{"compound": "triclinic C26H24CuF2N4O8", "space_group": "P-1, triclinic", "method": "r2SCAN+rVV10", "total magnetic moment per formula unit [μ_B]": 1.00}
{"compound": "rhombohedral MnMgNa2F6", "space_group": "R3, rhombohedral", "method": "r2SCAN+U", "remark": "the magnetic order is undecided", "total magnetic moment per formula unit [μ_B]": 5.0}
{"compound": "tetragonal Ga3La2Eu", "space_group": "P4/mmm, tetragonal", "method": "r2SCAN", "remark": "another spin order may be lower", "total magnetic moment per formula unit [μ_B]": 6.99}
{"compound": "monoclinic CuTeSBr", "space_group": "P2_1/c, monoclinic", "method": "r2SCAN+rVV10", "total magnetic moment per formula unit [μ_B]": 0.00}